Computed values

CoMn2Pt8 in C2/m, No. 12 was studied in DFT (r2SCAN), where its Mn 3d electron count per atom (filled states) equals 5.5, its centre of gravity of the occupied Mn 3d states with respect to the Fermi energy equals -3.11 eV, its Co 3d electron count per atom (filled states) equals 7.5, its centre of gravity of the occupied Co 3d states with respect to the Fermi energy equals -2.90 eV, its Pt 5d electron count per atom (filled states) equals 9.0 and its centre of gravity of the occupied Pt 5d states with respect to the Fermi energy equals -3.49 eV. Within DFT (r2SCAN), Ag10O13Si4 in P-1, No. 2 is found to have an Ag 4d electron count per atom (filled states) of 9.8, an occupied Ag 4d band centre relative to the VBM of -2.50 eV, a Si 3p electron count per atom (filled states) of 0.9, an occupied Si 3p band centre relative to the VBM of -5.54 eV, an O 2p electron count per atom (filled states) of 5.2 and an occupied O 2p band centre relative to the VBM of -4.00 eV. Within r2SCAN+rVV10, Hg2TcBr8 in C2/m is found to have a Hg 5d electron count per atom (filled states) of 10, an occupied Hg 5d band centre relative to the VBM of -5.71 eV, a Tc 4d electron count per atom (filled states) of 5.3, an occupied Tc 4d band centre relative to the VBM of -2.91 eV, a Br 4p electron count per atom (filled states) of 5.4 and an occupied Br 4p band centre relative to the VBM of -1.90 eV. Within r2SCAN+rVV10, Tl3Hg2USe6 in C2/m is found to have a Tl 6s electron count per atom (filled states) of 1.9, an occupied Tl 6s band centre relative to the VBM of -4.38 eV, a Tl 6p electron count per atom (filled states) of 1.0, a Hg 5d electron count per atom (filled states) of 9.9, an occupied Hg 5d band centre relative to the VBM of -6.60 eV and a U 6d electron count per atom (filled states) of 2.6. Within r2SCAN+rVV10, Ba2Bi2Y in Ibam, No. 72 is found to have a Ba 5p electron count per atom (filled states) of 6.0, a centre of gravity of the occupied Ba 5p states with respect to the Fermi energy of -14.83 eV, an Y 4d electron count per atom (filled states) of 2.1, a Bi 6s electron count per atom (filled states) of 1.7, a centre of gravity of the occupied Bi 6s states with respect to the Fermi energy of -10.95 eV and a Bi 6p electron count per atom (filled states) of 4.5. Se8TlV5 in Cm, No. 8 was studied in DFT (r2SCAN), where its Tl 6s electron count per atom (filled states) equals 1.9, its occupied Tl 6s band centre relative to the VBM equals -5.39 eV, its Tl 6p electron count per atom (filled states) equals 0.9, its V 3d electron count per atom (filled states) equals 3.7, its occupied V 3d band centre relative to the VBM equals -1.94 eV and its Se 4p electron count per atom (filled states) equals 4.6. Within DFT (r2SCAN), Sc4NbRu5 in P4/mmm is found to have a Sc 3d electron count per atom (filled states) of 1.8, a centre of gravity of the occupied Sc 3d states with respect to the Fermi energy of -1.86 eV, a Nb 4d electron count per atom (filled states) of 4.0, a centre of gravity of the occupied Nb 4d states with respect to the Fermi energy of -3.16 eV, a Ru 4d electron count per atom (filled states) of 7.5 and a centre of gravity of the occupied Ru 4d states with respect to the Fermi energy of -1.99 eV. Ac2F4S in R-3m, No. 166 was studied in DFT (r2SCAN), where its F 2p electron count per atom (filled states) equals 5.4 and its occupied F 2p band centre relative to the VBM equals -4.19 eV. AgO10P2V2 in P21/c, No. 14 was studied in r2SCAN+U, where its Ag 4d electron count per atom (filled states) equals 9.9, its occupied Ag 4d band centre relative to the VBM equals -1.66 eV, its V 3d electron count per atom (filled states) equals 2.9, its occupied V 3d band centre relative to the VBM equals -4.28 eV, its P 3p electron count per atom (filled states) equals 1.0 and its occupied P 3p band centre relative to the VBM equals -6.68 eV. Within r2SCAN+rVV10, AcS6Sb3 in P21/m, No. 11 is found to have an Ac 6d electron count per atom (filled states) of 1.8, an Ac 5f electron count per atom (filled states) of 0.5, an occupied Ac 5f band centre relative to the VBM of -2.69 eV, a Sb 5s electron count per atom (filled states) of 1.9, an occupied Sb 5s band centre relative to the VBM of -8.12 eV and a Sb 5p electron count per atom (filled states) of 2.3. InSnZn in P-1, No. 2 was studied in DFT (r2SCAN), where its Sn 5s electron count per atom (filled states) equals 1.7, its centre of gravity of the occupied Sn 5s states with respect to the Fermi energy equals -6.73 eV, its Sn 5p electron count per atom (filled states) equals 2.6 and its centre of gravity of the occupied Sn 5p states with respect to the Fermi energy equals -3.16 eV. Within r2SCAN+rVV10, GaInS3TeZn in P1, No. 1 is found to have a S 3p electron count per atom (filled states) of 4.8 and an occupied S 3p band centre relative to the VBM of -2.68 eV. B3C2La2 in Cmmm, No. 65 was studied in DFT (r2SCAN), where its C 2p electron count per atom (filled states) equals 3.4 and its centre of gravity of the occupied C 2p states with respect to the Fermi energy equals -4.44 eV. Within r2SCAN+rVV10, C15H13N3O2 in P-1 is found to have a N 2p electron count per atom (filled states) of 3.5 and an occupied N 2p band centre relative to the VBM of -5.18 eV. AlCl9N3P3 in Pmn21, No. 31 was studied in r2SCAN+rVV10, where its Cl 3p electron count per atom (filled states) equals 5.3 and its occupied Cl 3p band centre relative to the VBM equals -2.10 eV. K4Mo5O15(SeO3)2·2H2O in C2 was studied in DFT (r2SCAN), where its K 3p electron count per atom (filled states) equals 6.0, its occupied K 3p band centre relative to the VBM equals -11.20 eV, its Mo 4d electron count per atom (filled states) equals 3.4, its occupied Mo 4d band centre relative to the VBM equals -4.01 eV, its H 1s electron count per atom (filled states) equals 0.3 and its occupied H 1s band centre relative to the VBM equals -6.50 eV. Within r2SCAN+rVV10, BaSbSc in P4/nmm, No. 129 is found to have a Ba 5p electron count per atom (filled states) of 6.0, a centre of gravity of the occupied Ba 5p states with respect to the Fermi energy of -14.36 eV, a Sc 3d electron count per atom (filled states) of 1.9, a centre of gravity of the occupied Sc 3d states with respect to the Fermi energy of -1.61 eV, a Sb 5s electron count per atom (filled states) of 1.7 and a centre of gravity of the occupied Sb 5s states with respect to the Fermi energy of -9.66 eV. Within r2SCAN+rVV10, Cs4Rb2SbAs in P-6m2 is found to have a Cs 5p electron count per atom (filled states) of 6.0, an occupied Cs 5p band centre relative to the VBM of -10.02 eV, a Rb 4p electron count per atom (filled states) of 6.0, an occupied Rb 4p band centre relative to the VBM of -12.35 eV, a Sb 5s electron count per atom (filled states) of 1.8 and an occupied Sb 5s band centre relative to the VBM of -7.28 eV. Within r2SCAN+rVV10, Cs2KTl3Cl6 in C2/m is found to have a Tl 6p electron count per atom (filled states) of 0.8, a Cl 3p electron count per atom (filled states) of 5.6 and an occupied Cl 3p band centre relative to the VBM of -1.50 eV. CdF8Ni2Zn in Cmmm, No. 65 was studied in r2SCAN+U, where its Cd 4d electron count per atom (filled states) equals 9.9, its occupied Cd 4d band centre relative to the VBM equals -5.43 eV, its Zn 3d electron count per atom (filled states) equals 10, its occupied Zn 3d band centre relative to the VBM equals -3.16 eV, its Ni 3d electron count per atom (filled states) equals 8.1 and its occupied Ni 3d band centre relative to the VBM equals -1.65 eV. Within DFT (r2SCAN), Cu4InTi3 in P4/mmm, No. 123 is found to have an In 5p electron count per atom (filled states) of 3.0 and a centre of gravity of the occupied In 5p states with respect to the Fermi energy of -3.45 eV. Within DFT (r2SCAN), Am2O5S2Ti2 in I4/mmm, No. 139 is found to have an Am 6d electron count per atom (filled states) of 1.4, a centre of gravity of the occupied Am 6d states with respect to the Fermi energy of -3.85 eV, an Am 5f electron count per atom (filled states) of 6.3, a centre of gravity of the occupied Am 5f states with respect to the Fermi energy of -1.00 eV, a Ti 3d electron count per atom (filled states) of 2.0 and a centre of gravity of the occupied Ti 3d states with respect to the Fermi energy of -5.54 eV. Br6In5Tl in C2/m, No. 12 was studied in r2SCAN+rVV10, where its Br 4p electron count per atom (filled states) equals 5.3 and its occupied Br 4p band centre relative to the VBM equals -3.20 eV. Within DFT (r2SCAN), SrFePu2N4 in Cmcm is found to have a Fe 3d electron count per atom (filled states) of 6.2, a centre of gravity of the occupied Fe 3d states with respect to the Fermi energy of -3.56 eV, a Pu 6d electron count per atom (filled states) of 1.8, a centre of gravity of the occupied Pu 6d states with respect to the Fermi energy of -3.38 eV, a Pu 5f electron count per atom (filled states) of 5.0 and a centre of gravity of the occupied Pu 5f states with respect to the Fermi energy of -1.50 eV. As4Ir3La2Mg in P-4m2, No. 115 was studied in DFT (r2SCAN), where its La 5d electron count per atom (filled states) equals 2.2, its centre of gravity of the occupied La 5d states with respect to the Fermi energy equals -2.88 eV, its La 4f electron count per atom (filled states) equals 0.2, its centre of gravity of the occupied La 4f states with respect to the Fermi energy equals -1.78 eV, its Ir 5d electron count per atom (filled states) equals 8.0 and its centre of gravity of the occupied Ir 5d states with respect to the Fermi energy equals -2.95 eV. Within DFT (r2SCAN), La2ScRh3Ge4 in P-4m2 is found to have a Rh 4d electron count per atom (filled states) of 8.4, a centre of gravity of the occupied Rh 4d states with respect to the Fermi energy of -2.51 eV, a Ge 4s electron count per atom (filled states) of 1.4, a centre of gravity of the occupied Ge 4s states with respect to the Fermi energy of -8.79 eV, a Ge 4p electron count per atom (filled states) of 2.9 and a centre of gravity of the occupied Ge 4p states with respect to the Fermi energy of -2.86 eV. Within r2SCAN+U, FeHfO6Sb in P42nm, No. 102 is found to have a Fe 3d electron count per atom (filled states) of 5.6, an occupied Fe 3d band centre relative to the VBM of -5.83 eV, a Hf 5d electron count per atom (filled states) of 1.6, an occupied Hf 5d band centre relative to the VBM of -3.50 eV, a Sb 5s electron count per atom (filled states) of 0.7 and an occupied Sb 5s band centre relative to the VBM of -8.17 eV. Within DFT (r2SCAN), GaSnSr2 in P21/m, No. 11 is found to have a Sn 5p electron count per atom (filled states) of 3.6 and a centre of gravity of the occupied Sn 5p states with respect to the Fermi energy of -1.61 eV. MgZrIr4Zn2 in P4/mmm was studied in DFT (r2SCAN), where its Zr 4d electron count per atom (filled states) equals 3.1, its centre of gravity of the occupied Zr 4d states with respect to the Fermi energy equals -3.11 eV, its Ir 5d electron count per atom (filled states) equals 8.3, its centre of gravity of the occupied Ir 5d states with respect to the Fermi energy equals -2.39 eV, its Zn 3d electron count per atom (filled states) equals 10 and its centre of gravity of the occupied Zn 3d states with respect to the Fermi energy equals -6.78 eV. Within DFT (r2SCAN), CuPt2Sr4 in R-3m, No. 166 is found to have a Pt 5d electron count per atom (filled states) of 9.6, a centre of gravity of the occupied Pt 5d states with respect to the Fermi energy of -2.90 eV, a Cu 3d electron count per atom (filled states) of 9.9 and a centre of gravity of the occupied Cu 3d states with respect to the Fermi energy of -2.83 eV. C9H17NO2 in P-1 was studied in r2SCAN+rVV10, where its C 2p electron count per atom (filled states) equals 2.9, its occupied C 2p band centre relative to the VBM equals -4.31 eV, its H 1s electron count per atom (filled states) equals 0.7, its occupied H 1s band centre relative to the VBM equals -4.83 eV, its O 2p electron count per atom (filled states) equals 4.7 and its occupied O 2p band centre relative to the VBM equals -2.35 eV. Within DFT (r2SCAN), Au2CNNb4 in P-3m1, No. 164 is found to have a N 2p electron count per atom (filled states) of 4.0 and a centre of gravity of the occupied N 2p states with respect to the Fermi energy of -6.64 eV.